Simulation summary

Compound & Space group & Functional & Result \\
\hline
Ga$_2$AlSb$_3$ & Imm2, orthorhombic & PET-OMat-S (machine-learned potential) & unit cell volume 361.1 Å³; number of formula units Z 2 \\
Sn$_2$Se & P6$_3$/mmc, hexagonal & optB88-vdW & unit cell volume 173.8 Å³; number of formula units Z 2 \\
HfNi2ZnSb2 & R3m & GGA-PBE & unit cell volume (hexagonal axes, 18 atoms) 334.3 Å³ \\
Cu3NiO6 & P21/m & r²SCAN+U & unit cell volume (20 atoms) 206.6 Å³ \\
fluorite-type CoSi2 & Fm-3m & BLYP & unit cell volume 160.6 Å³; number of atoms in the cell 12 \\
YScAlN$_3$ & P3m1, trigonal & SevenNet-l3i5 (machine-learned potential) & unit cell volume 69.42 Å³; number of atoms in the cell 6 \\
orthorhombic perovskite SrZrO$_3$ & Pnma, orthorhombic & r²SCAN+rVV10 & unit cell volume 275.4 Å³; number of atoms in the cell 20; volume per atom 13.77 Å³ \\
BiSb$_3$Te$_6$ & Pm, monoclinic & DFT-LDA & unit cell volume (Z = 1) 318.5 Å³ \\